| formula | space group | method | remark | result |
|---|---|---|---|---|
| Ge₆PbSi₅ | C2, no. 5 | r2SCAN | - | unit cell volume 544.4 Å³; number of atoms in the cell 24 |
| Ca4SbAsBr2 | I-4m2 | PBEsol | - | unit cell volume 459.0 Å³; number of atoms in the cell 16 |
| La4FeSb2S10 | Pbcm | r2SCAN+rVV10 | - | volume of the conventional unit cell 1523 Å³; number of formula units Z 4 |
| GaLuMgS₄ | Imma, no. 74 | r2SCAN | - | conventional cell volume (28 atoms) 605.1 Å³ |
| HfGeSi2O8 | R3m | MACE-MPA-0 (machine-learned potential) | - | cell volume (hexagonal axes, Z = 3) 762.8 Å³ |
| BaBe₂Rh₂ | I4/mmm, no. 139 | r2SCAN | - | unit cell volume 170.4 Å³; number of atoms in the cell 10; volume per atom 17.04 Å³ |
| AcAlN₂ | Pmmn, no. 59 | r2SCAN | - | unit-cell volume 113.4 Å³; number of atoms in the cell 8 |
| gamma′-AlNi₃ | - | r2SCAN | - | volume of the unit cell 43.76 Å³; number of formula units Z 1 |
| Co₂Mn₂Ni₃Pt | C2/m, no. 12 | PBEsol | not the ground state | unit cell volume 183.0 Å³; number of formula units Z 2 |
| CrHfO₆Ta | P4₂nm, no. 102 | r2SCAN+U | - | conventional cell volume 205.9 Å³; number of atoms in the cell 18; volume per atom 11.44 Å³ |
| As₄Cd₂GeSi | I4̄, no. 82 | r2SCAN+rVV10 | - | cell volume V 388.6 Å³; number of atoms in the cell 16 |
| La₂MgO₆Ti | P2₁/c, no. 14 | HSE06 | - | unit cell volume 243.0 Å³; number of atoms in the cell 20 |
| Al₂Ga₂Ni₇ | P6̄m2, no. 187 | MACE-MPA-0 (machine-learned potential) | - | conventional cell volume 137.3 Å³; number of formula units Z 1 |
| CaN₂Zr | R3̄m, no. 166 | PET-OMAD-S (machine-learned potential) | - | unit cell volume (hexagonal axes) 155.8 Å³; number of formula units Z 3 |
| GeHgRb₂Se₄ | I4̄2m, no. 121 | PBEsol+D3(BJ) | - | unit cell volume (Z = 2) 432.1 Å³; volume per atom 27.01 Å³ |
| GaB3As3Bi | P3m1 | HSE06 | - | conventional cell volume 139.1 Å³; number of atoms in the cell 8 |
| BC₃Hf₂ | Imm2, no. 44 | r2SCAN | - | unit cell volume 113.6 Å³; number of formula units Z 2 |
| F₈GeSi | C2/m, no. 12 | PBE+D3 | doubtful: it relaxed to a cell whose proportions differ from the given one's by over 8% | conventional cell volume 258.2 Å³; number of formula units Z 2 |
| AsB₂N | C2/m, no. 12 | GFN1-xTB (tight binding) | - | cell volume (16 atoms) 162.8 Å³ |
| CaInZn | C2/m, no. 12 | HSE06 | - | unit-cell volume 292.1 Å³; number of atoms in the cell 12 |
| GaNi₃Zr₂ | P6₃/mmc, no. 194 | PBEsol | - | unit cell volume 169.7 Å³; number of formula units Z 2 |
| Al₄Ca₂NiSn₂ | I4/mmm, no. 139 | r2SCAN | - | cell volume 379.8 Å³; number of atoms in the cell 18 |
| Ag₂Al | Cmcm, no. 63 | HSE06 | - | unit cell volume 200.7 Å³; number of atoms in the cell 12; volume per atom 16.72 Å³ |
| HfO₈Si₂Zr | I4̄m2, no. 119 | LDA | - | volume of the conventional unit cell 254.0 Å³; number of formula units Z 2 |